Calculated properties

CsLiPuCl6 (P-31c); r2SCAN+rVV10; magnetic moment 0.44 μB per atom
As0.067Ga0.933P (No. 216), random substitutional alloy; r2SCAN; volume 20.4 Å³ per atom
β-Cd2(OH)3Cl; r2SCAN; nearest neighbours (O–H) 0.96 Å; nearest neighbours (Cd–O) 2.25 Å; nearest neighbours (H–Cl) 2.47 Å
PbCdMn2F8 (No. 65); r2SCAN+U; electron mass (along c) 0.74 m_e; electron mass (along a) 0.80 m_e; electron mass (along b) 0.86 m_e
Ti(IO3)4 (No. 2); r2SCAN+rVV10; mean on site force constant (Ti) 308 N/m; mean on site force constant (I) 558 N/m; mean on site force constant (O) 218 N/m
Rb3GdP2S8 (No. 4); r2SCAN+rVV10; volume 26.2 Å³ per atom
polar orthorhombic HfO2, V_Hf-mediated Sr_Hf diffusion, q = -6; HSE06; migration barrier (along [0 0 1]) 2.84 eV; top of the highest hop in which the guest moves 2.84 eV
Nd2Zr2O7 (Fd-3m); rVV10; lattice constant a 10.805 Å; vs experiment: a = 10.661 Å (pyrochlore)
La2Ru3Ir (No. 166); r2SCAN; width of hyperbolic range 0.00 eV; mean interband ε2 from 800 to 2500 nm 70
Mg3WN4 (No. 31); r2SCAN; flatness of the equilibrium shape 1.17; mean surface energy of the equilibrium shape 1.45 J/m²
Sr2FeScO5 (Cmc21); r2SCAN+U; vibrational free energy (50 K) 57 meV/atom; vibrational free energy (100 K) 55 meV/atom; vibrational free energy (200 K) 45 meV/atom; vibrational free energy (298 K) 27 meV/atom; vibrational free energy (600 K) -67 meV/atom; vibrational free energy (1000 K) -248 meV/atom
amorphous Al53Si34Y13 oxide; r2SCAN+rVV10 (remark: a learned potential made the glass); density 3.133 g/cm³; Young's modulus 107.542 GPa; mean coordination of the cations 4.511; mean bond length 1.837 Å; formation energy -3.204 eV/atom
Y2InS (No. 166); HSE06; lowest optical phonon at the zone centre (negative if imaginary) 98.76 cm⁻¹
BiSc3S6 (No. 11); r2SCAN; formation energy -1.71 eV per atom
BaCuAsF (No. 129); r2SCAN; permittivity at 633 nm (ε1) 5.7; permittivity at 633 nm (ε2) 0.89
film of cubic AlAs (110) on tetragonal CdSnP2 (110); r2SCAN+rVV10 with HSE06 band edges; valence offset (film less substrate) -0.274 eV; conduction offset (film less substrate) 0.507 eV
TaCoNi6 (No. 123); r2SCAN; formation energy -0.13 eV per atom
InO (No. 139); r2SCAN; formation energy -1.55 eV per atom
KPtPaTe3 (No. 63); r2SCAN+rVV10; hole mass (along a) 0.48 m_e; hole mass (along c) 2.7 m_e
cubic AlF3; r2SCAN; static dielectric constant 4.6; vs experiment: AlF3 (R-3c): static permittivity = 6
Na3Pa2NpSe6 (No. 12); r2SCAN+rVV10; nearest neighbours (Na–Se) 2.89 Å; nearest neighbours (Pa–Se) 2.89 Å; nearest neighbours (Np–Se) 2.92 Å
NaLi2Ru6O12 (No. 174); r2SCAN; field gradient Vzz (Na) 1.88 ×10²¹ V/m²; field gradient's asymmetry (Na) 0.00; quadrupole coupling size (Na) 4.72 MHz; highest NQR line (Na) 2.36 MHz
cryolite-type Na3GaF6; r2SCAN (remark: without LO-TO splitting); highest zone-center phonon 539 cm⁻¹
C16H16BrF3O2 (No. 4); r2SCAN+rVV10; distance to the next valence band 0.04 eV